Calculations on KO₁₂Sb₃Zn₄ in R3, rhombohedral with r2SCAN yield a highest linear electro-optical (Pockels) coefficient of 0.29 pm/V, a maximum electro-optic figure of merit n³r of 2.10 pm/V and a max. EO figure of merit n³r/εr (εr parallel to the field) of 0.24 pm/V.
With r2SCAN, we obtain for AgZn2AlSe4 in I-42m a highest linear electro-optical (Pockels) coefficient of 2.83 pm/V, a maximum electro-optic figure of merit n³r of 45.2 pm/V and a max. EO figure of merit n³r/εr (εr parallel to the field) of 4.91 pm/V.
With r2SCAN, we obtain for Li₃O₄Ta in Pmn2₁, orthorhombic a highest linear electro-optical (Pockels) coefficient of 1.26 pm/V, a maximum electro-optic figure of merit n³r of 6.84 pm/V and a max. EO figure of merit n³r/εr (εr parallel to the field) of 0.99 pm/V.
With r2SCAN, we obtain for Be₃ClLi₄O₁₂P₃ sodalite a highest linear electro-optical (Pockels) coefficient of 0.38 pm/V, a maximum electro-optic figure of merit n³r of 1.43 pm/V, a max. EO figure of merit n³r/εr (εr parallel to the field) of 0.29 pm/V and a refractive index n of 1.553.
Calculations on MoS₄Se₂W₂ in P-6m2, hexagonal with r2SCAN and r2SCAN+rVV10 yield a highest linear electro-optical (Pockels) coefficient of 0.42 pm/V, a maximum electro-optic figure of merit n³r of 21.6 pm/V and a max. EO figure of merit n³r/εr (εr parallel to the field) of 1.60 pm/V.